Computed values

Formula; Symmetry; Theory; Remark; Result
Ir15Ga16; Cmmm, orthorhombic; DFT-r2SCAN; -; "volume of the unit cell 874.2 Å³; number of atoms in the cell 62"
In4AlP5; R3m; BEEF-vdW; -; "unit cell volume (hexagonal axes, 30 atoms) 763.7 Å³; volume per atom 25.46 Å³"
In2BP3O12; P63/m; BEEF-vdW; -; "volume of the conventional unit cell 471.6 Å³; number of atoms in the cell 36; volume per atom 13.10 Å³"
V2WSi6; C222, orthorhombic; optB88-vdW; -; "unit cell volume 238.8 Å³; number of formula units Z 2"
Ca3Pd2Ag2; Cmmm, orthorhombic; DFT-r2SCAN; -; "conventional cell volume 324.9 Å³; number of atoms in the cell 14"
InGa3B4O12; R32; DFT-r2SCAN; -; "cell volume V (hexagonal axes, 60 atoms) 569.0 Å³; volume per atom 9.483 Å³"
NiSi2; Fm-3m, cubic; DFT (LDA); -; "cell volume V 152.0 Å³; number of formula units Z 4"
SrNiSeO6; P312; DFT-PBEsol; -; "unit cell volume 110.5 Å³; number of atoms in the cell 9"
V3Co4Ge2Si2; Immm; MACE-MPA-0 (machine-learned potential); -; "unit-cell volume (22 atoms) 276.9 Å³; volume per atom 12.59 Å³"
scheelite-type HoVO4; -; DFT-PBEsol; -; volume of the conventional unit cell (Z = 4) 275.0 Å³
Ge2Si3; P63/mmc, hexagonal; DFT-PBEsol; -; "unit cell volume (10 atoms) 178.4 Å³; volume per atom 17.84 Å³"
Al4Ni3Ag; P-4m2, tetragonal; CHGNet 0.3.0 (machine-learned potential); -; "unit cell volume (8 atoms) 107.1 Å³; volume per atom 13.39 Å³"
BaAg2PbS4; I222; DFT-HSE06; -; "conventional cell volume (16 atoms) 421.0 Å³; volume per atom 26.31 Å³"
CsIrS2; R3m, rhombohedral; DFT-PBEsol; -; unit cell volume (hexagonal axes, 12 atoms) 261.0 Å³
BaSrF2Br2; R-3m, rhombohedral; PET-MAD-S 1.6 (machine-learned potential); -; "unit cell volume (hexagonal axes, 18 atoms) 515.2 Å³; volume per atom 28.62 Å³"
HfW2TiO8; P2/m, monoclinic; MACE-MPA-0 (machine-learned potential); doubtful: it relaxed to a cell whose proportions differ from the given one's by over 8%; "unit cell volume 145.4 Å³; number of formula units Z 1; volume per atom 12.12 Å³"
Hg2GeSiBi4; I-4, tetragonal; DFT-HSE06; -; "conventional cell volume 548.9 Å³; number of formula units Z 2; volume per atom 34.30 Å³"
Bi3ScS6; Ia-3, cubic; r2SCAN+rVV10; -; "cell volume V (Z = 8) 2070 Å³; volume per atom 25.88 Å³"
Mo5Pt4Mn; P4/mmm, tetragonal; DFT-HSE06; -; "cell volume V 145.2 Å³; number of formula units Z 1"
TiCoAgAl; P4mm, tetragonal; DFT-PBE; -; "unit cell volume 58.45 Å³; number of formula units Z 1"
W3Pt; Pm-3n, cubic; DFT-r2SCAN; -; cell volume V (8 atoms) 125.5 Å³
Sc2Co3CuAu3; Cm, monoclinic; MACE-MPA-0 (machine-learned potential); -; "conventional cell volume (Z = 2) 277.2 Å³; volume per atom 15.40 Å³"
MgTlO6I; P312; DFT-PBEsol; -; "unit cell volume 109.8 Å³; number of atoms in the cell 9"
MgZr3C; Pm-3m; MACE-MPA-0 (machine-learned potential); -; conventional cell volume (5 atoms) 96.79 Å³